Simulation summary

VCr2B6 (P6/mmm)
functional: DFT-r2SCAN
resistivity times mean free path along worst axis: 26.5 ×10⁻¹⁶ Ω m²

monoclinic barium palladium copper germanide Ba₂Pd₆CuGe (C2/m)
functional: DFT-r2SCAN
resistivity times mean free path along worst axis: 31.8 ×10⁻¹⁶ Ω m²

tetragonal lanthanum ruthenium iridium phosphide LaRuIrP₂ (P4/nmm)
functional: DFT-r2SCAN
resistivity times mean free path along worst axis: 57.2 ×10⁻¹⁶ Ω m²

trigonal SrYAu₂Ga₂ intermetallic (P3̄m1)
functional: DFT-r2SCAN
resistivity times mean free path along worst axis: 21.7 ×10⁻¹⁶ Ω m²

tetragonal Y₂Pt₂Ag intermetallic (P4/mbm)
functional: DFT-r2SCAN
resistivity times mean free path along worst axis: 19.8 ×10⁻¹⁶ Ω m²

orthorhombic Fe₆NiPd₅ intermetallic (Immm)
functional: DFT-r2SCAN
resistivity times mean free path along worst axis: 10.3 ×10⁻¹⁶ Ω m²
spin polarisation of current: 50 %

monoclinic strontium titanium iridium oxide Sr₂TiIrO₆ (C2/m)
functional: DFT-r2SCAN
resistivity times mean free path along worst axis: 29.2 ×10⁻¹⁶ Ω m²
spin polarisation of current: -100 %

tetragonal Sc₂Pd₂Au intermetallic (P4/mbm)
functional: DFT-r2SCAN
resistivity times mean free path along worst axis: 14.3 ×10⁻¹⁶ Ω m²

monoclinic SrCuIn intermetallic (C2/m)
functional: DFT-r2SCAN
resistivity times mean free path along worst axis: 30.2 ×10⁻¹⁶ Ω m²

tetragonal ScMg₄Ag₅ intermetallic (P4/mmm)
functional: DFT-r2SCAN
resistivity times mean free path along worst axis: 16.0 ×10⁻¹⁶ Ω m²

rhombohedral HfNi₃ intermetallic (R3̄m)
functional: DFT-r2SCAN
resistivity times mean free path along worst axis: 57.6 ×10⁻¹⁶ Ω m²

monoclinic Sr₃Ag₄In₇ intermetallic (C2/m)
functional: DFT-r2SCAN
resistivity times mean free path along worst axis: 30.4 ×10⁻¹⁶ Ω m²

Mg4Ga3 (P-3)
functional: DFT-r2SCAN
resistivity times mean free path along worst axis: 27.1 ×10⁻¹⁶ Ω m²

tetragonal hafnium zirconium titanium nitride HfZr₂TiN (P4/mmm)
functional: DFT-r2SCAN
resistivity times mean free path along worst axis: 13.1 ×10⁻¹⁶ Ω m²

MgZr2Pt2 (P4/mbm)
functional: DFT-r2SCAN
resistivity times mean free path along worst axis: 20.8 ×10⁻¹⁶ Ω m²

orthorhombic scandium cobalt boride ScCo₂B₄ (Immm)
functional: DFT-r2SCAN
resistivity times mean free path along worst axis: 50.7 ×10⁻¹⁶ Ω m²